Task: estimate the PET-OMat-S (machine-learned potential) result for CoNi5 in P4/mmm, No. 123 ((001) biaxial strain, ε = +0.5%).
Answer: volume 10.8 Å³ per atom

Q: What does r2SCAN shifted to the HSE06 gap give for Li2HfTiRh2Sn2 in P-4m2, No. 115?
A: The refractive index at 589 nm (across c) is 6.22 and the refractive index at 589 nm (along c) is 6.07.

Q: What does r2SCAN+rVV10 with HSE06 band edges give for P3121 GeO2(10-10) on Pbca HfO2(011)?
A: The valence offset (film less substrate) is -0.638 eV and the conduction offset (film less substrate) is -1.22 eV.

Q: What does HSE06 give for C4H9N4Sb in P-1, No. 2?
A: The calculated least direct gap is 3.68 eV, the calculated band gap with spin-orbit coupling is 3.50 eV and the calculated least direct gap with spin-orbit coupling is 3.66 eV.